r2SCAN meta-GGA predicts that Ba6Lu2W3O18 (space group R-3m) (at 600 K) has a phonon thermal conductivity of 1.5 W/m-K, a monoisotopic lattice thermal conductivity of 1.5 W/m-K, a κ_lat (grain size 100 nm) of 1.4 W/m-K, a lattice thermal diffusivity αL of 0.58 mm²/s, a CV of 2.67 MJ/(m³ K) and an anharmonic phonon line width in % of frequency (heat-capacity-weighted average) of 5.4.

r2SCAN meta-GGA predicts that La2ScAg2 (space group P4/mbm) has a Fermi-level DOS projected onto La 5d orbitals (per eV per La atom) of 1.46, a Fermi-level DOS projected onto La 4f orbitals (per eV per La atom) of 0.17, a Fermi-level DOS projected onto Sc 3d orbitals (per eV per Sc atom) of 1.35 and a Fermi-level DOS projected onto Ag 4d orbitals (per eV per Ag atom) of 0.042.

r2SCAN meta-GGA predicts that Mg2(Se2O5)(SeO3) (space group P-1) has an E above hull of 48 meV atom⁻¹, an E_coh of 4.11 eV per atom and a crystal density of 4.04 g cm⁻³.

In experiments on FeCo (Pm-3m), the ordered moment is 2.9 μB (for Fe) and the saturation magnetisation is 2.433 T (wairauite). r2SCAN meta-GGA predicts that B2 FeCo has a max. atomic moment of 3.09 μB, a μ_0M_s of 2.46 T, a magnitude of the spin polarization at the Fermi level of 18 % and an E(lowest non-FM order) − E(FM) of 339 meV per magnetic atom.

r2SCAN meta-GGA gives CoSnS (space group No. 14) a C46 of -20.7 GPa.

r2SCAN + SOC predicts that Cd₂ZnTe₃ (space group No. 9) has an undoped Seebeck coefficient at 600 K of -636 μV/K and an undoped Seebeck coefficient at 900 K of -412 μV/K.

r2SCAN+rVV10 predicts that La₆Ir₂SeS₃ (space group No. 12) has a ΔEf of -1.84 eV per atom.

r2SCAN+rVV10 gives EuHfF7 (space group P21/m) (remark: the magnetic order is undecided) a net magnetization of 0.67 μB/atom.